HISS run on AlGe2Sb in I-42d finished: unit-cell volume (Z = 4) = 416.3 Å³, volume per atom = 26.02 Å³
DFT-PBEsol run on Pd6Ge2S in P-62m finished: volume of the conventional unit cell (9 atoms) = 130.4 Å³, volume per atom = 14.48 Å³
DFT-PBEsol run on CoPdNi2Si8 in Cm finished: unit cell volume (24 atoms) = 323.6 Å³
DFT (LDA) run on FeB-type hafnium monosilicide in Pnma, No. 62 finished: volume of the unit cell = 130.9 Å³, number of formula units Z = 4
DFT-r2SCAN run on MoPd12Sn3 in P4/mmm, No. 123 finished: unit cell volume (16 atoms) = 252.0 Å³
PBE+D3(BJ) run on HfSnS2Se2 in Pm, No. 6 finished: volume of the conventional unit cell = 143.6 Å³, number of formula units Z = 1
r2SCAN+U run on MgNi2O4 in Imma, No. 74 finished: unit cell volume (Z = 4) = 278.0 Å³
DFT-PBEsol run on GdLa3O in P4/mmm, No. 123 finished: conventional cell volume (Z = 1) = 131.5 Å³